DFT results

r2SCAN meta-GGA predicts that MnO<sub>3</sub>Zr in R3c, No. 161 has a wavenumber of the lowest optical phonon at the Γ point of 133 cm^-1.